At the r2SCAN level, Mg₂Ta₂O₇ (space group #2) shows a single-crystal elastic constant C44 of 65.8 GPa, a single-crystal elastic constant C55 of 42.0 GPa, a single-crystal elastic constant C66 of 55.1 GPa, a single-crystal elastic constant C14 of 4.1 GPa, a single-crystal elastic constant C15 of -4.2 GPa and a single-crystal elastic constant C16 of 20.6 GPa.

According to r2SCAN, Ag3(NO3)2(SCN) (space group P-1) has a single-crystal elastic constant C44 of 9.5 GPa, a single-crystal elastic constant C55 of 4.6 GPa, a single-crystal elastic constant C66 of 9.5 GPa, a single-crystal elastic constant C14 of 3.3 GPa, a single-crystal elastic constant C15 of 0.2 GPa and a single-crystal elastic constant C16 of 1.4 GPa.

At the r2SCAN level, hcp Eu (space group #194) shows a single-crystal elastic constant C12 of 15.9 GPa, a single-crystal elastic constant C13 of 3.6 GPa and a single-crystal elastic constant C44 of 9.9 GPa.

According to r²SCAN+rVV10, Y₃ZnTe₂ (space group #71) has a single-crystal elastic constant C11 of 105 GPa, a single-crystal elastic constant C12 of 13.7 GPa, a single-crystal elastic constant C13 of 65.5 GPa, a single-crystal elastic constant C22 of 165 GPa, a single-crystal elastic constant C23 of 17.7 GPa and a single-crystal elastic constant C33 of 105 GPa.

According to r2SCAN, Li6WN4 (space group P42/nmc) has a single-crystal elastic constant C11 of 195 GPa, a single-crystal elastic constant C12 of 53.0 GPa, a single-crystal elastic constant C13 of 36.7 GPa, a single-crystal elastic constant C33 of 169 GPa, a single-crystal elastic constant C44 of 70.2 GPa and a single-crystal elastic constant C66 of 83.3 GPa.

According to r2SCAN, NiAu₂Ga₂ (space group #11) has a single-crystal elastic constant C46 of -1.8 GPa.

According to r²SCAN+rVV10, TeF₄ (space group #19) has a single-crystal elastic constant C44 of 16.9 GPa, a single-crystal elastic constant C55 of 10.6 GPa and a single-crystal elastic constant C66 of 18.2 GPa.

According to r2SCAN, Ti₃CrC₂As₂ (space group #156) has a single-crystal elastic constant C11 of 264 GPa, a single-crystal elastic constant C12 of 99.8 GPa, a single-crystal elastic constant C13 of 119 GPa, a single-crystal elastic constant C33 of 303 GPa, a single-crystal elastic constant C44 of 157 GPa and a single-crystal elastic constant C14 of 1.7 GPa.

According to r2SCAN, Sc3Mg3CuGe2 (space group P-62m) has a single-crystal elastic constant C11 of 147 GPa, a single-crystal elastic constant C12 of 32.9 GPa, a single-crystal elastic constant C13 of 56.4 GPa, a single-crystal elastic constant C33 of 123 GPa and a single-crystal elastic constant C44 of 78.2 GPa.

At the r2SCAN level, HfZr2Cu (space group P4/mmm) shows a single-crystal elastic constant C11 of 186 GPa, a single-crystal elastic constant C12 of 55.7 GPa, a single-crystal elastic constant C13 of 89.1 GPa, a single-crystal elastic constant C33 of 155 GPa, a single-crystal elastic constant C44 of 62.1 GPa and a single-crystal elastic constant C66 of 40.4 GPa.

At the r2SCAN level, V₂Pd₄Au₃ (space group #12) shows a single-crystal elastic constant C44 of 66.5 GPa, a single-crystal elastic constant C55 of 68.6 GPa, a single-crystal elastic constant C66 of 42.9 GPa, a single-crystal elastic constant C15 of 6.3 GPa, a single-crystal elastic constant C25 of 16.2 GPa and a single-crystal elastic constant C35 of -23.4 GPa.

According to r2SCAN, Sc₄SiTe₃ (space group #139) has a single-crystal elastic constant C11 of 170 GPa, a single-crystal elastic constant C12 of 23.9 GPa, a single-crystal elastic constant C13 of 26.0 GPa, a single-crystal elastic constant C33 of 123 GPa, a single-crystal elastic constant C44 of 29.8 GPa and a single-crystal elastic constant C66 of 31.9 GPa.

According to r2SCAN, Zn₂Pd₃O₈ (space group #12) has a single-crystal elastic constant C11 of 175 GPa, a single-crystal elastic constant C12 of 82.5 GPa, a single-crystal elastic constant C13 of 130 GPa, a single-crystal elastic constant C22 of 289 GPa, a single-crystal elastic constant C23 of 109 GPa and a single-crystal elastic constant C33 of 272 GPa.

According to r2SCAN, K₉Sm₃Si₁₂O₃₂F₂ (space group #2) has a single-crystal elastic constant C24 of 11.5 GPa, a single-crystal elastic constant C25 of 1.6 GPa, a single-crystal elastic constant C26 of -6.5 GPa, a single-crystal elastic constant C34 of 8.9 GPa, a single-crystal elastic constant C35 of -8.1 GPa and a single-crystal elastic constant C36 of 1.9 GPa.

At the r²SCAN+U level, BaCuCo₂F₈ (space group #2) shows a single-crystal elastic constant C45 of 7.2 GPa, a single-crystal elastic constant C46 of 0.2 GPa and a single-crystal elastic constant C56 of 5.8 GPa.

At the r2SCAN level, Zr2Co3CuAl2 (space group P3m1) shows a single-crystal elastic constant C11 of 234 GPa, a single-crystal elastic constant C12 of 79.5 GPa, a single-crystal elastic constant C13 of 85.8 GPa, a single-crystal elastic constant C33 of 236 GPa, a single-crystal elastic constant C44 of 63.2 GPa and a single-crystal elastic constant C14 of 3.6 GPa.

According to r²SCAN+rVV10, Rb₂SiOSe₂ (space group #12) (remark: elastically unstable) has a single-crystal elastic constant C11 of 25.9 GPa, a single-crystal elastic constant C12 of 2.9 GPa, a single-crystal elastic constant C13 of 13.6 GPa, a single-crystal elastic constant C22 of 47.7 GPa, a single-crystal elastic constant C23 of -3.4 GPa and a single-crystal elastic constant C33 of 33.6 GPa.

At the r2SCAN level, Ni₂AuZn₈ (space group #12) shows a single-crystal elastic constant C44 of 62.8 GPa, a single-crystal elastic constant C55 of 30.5 GPa, a single-crystal elastic constant C66 of 64.8 GPa, a single-crystal elastic constant C15 of -16.8 GPa, a single-crystal elastic constant C25 of 17.0 GPa and a single-crystal elastic constant C35 of 8.3 GPa.

According to r2SCAN, Sr₃Pd₄Si₄ (space group #71) has a single-crystal elastic constant C11 of 146 GPa, a single-crystal elastic constant C12 of 47.7 GPa, a single-crystal elastic constant C13 of 76.1 GPa, a single-crystal elastic constant C22 of 118 GPa, a single-crystal elastic constant C23 of 62.3 GPa and a single-crystal elastic constant C33 of 155 GPa.

According to r²SCAN+U, Co₂CrV₃(PO₄)₆ (space group #1) has a single-crystal elastic constant C44 of 63.1 GPa, a single-crystal elastic constant C55 of 47.4 GPa, a single-crystal elastic constant C66 of 59.7 GPa, a single-crystal elastic constant C14 of 5.9 GPa, a single-crystal elastic constant C15 of 5.8 GPa and a single-crystal elastic constant C16 of -4.1 GPa.

According to r²SCAN+rVV10, InSe₃ (space group #1) has a single-crystal elastic constant C24 of -1.5 GPa, a single-crystal elastic constant C25 of -0.3 GPa, a single-crystal elastic constant C26 of -1.1 GPa, a single-crystal elastic constant C34 of -4.5 GPa, a single-crystal elastic constant C35 of 2.9 GPa and a single-crystal elastic constant C36 of 1.4 GPa.

According to r²SCAN+rVV10, Ba₂GaAsTe₅ (space group #62) has a single-crystal elastic constant C44 of 26.3 GPa, a single-crystal elastic constant C55 of 12.1 GPa and a single-crystal elastic constant C66 of 11.7 GPa.

According to r²SCAN+rVV10, MgTe (space group #166) has a single-crystal elastic constant C11 of 55.7 GPa, a single-crystal elastic constant C12 of 29.9 GPa, a single-crystal elastic constant C13 of 5.5 GPa, a single-crystal elastic constant C33 of 20.7 GPa, a single-crystal elastic constant C44 of 5.1 GPa and a single-crystal elastic constant C14 of -3.2 GPa.

At the r2SCAN level, SmAuIn (space group P-62m) shows a single-crystal elastic constant C11 of 143 GPa, a single-crystal elastic constant C12 of 49.1 GPa, a single-crystal elastic constant C13 of 80.8 GPa, a single-crystal elastic constant C33 of 105 GPa and a single-crystal elastic constant C44 of 54.8 GPa.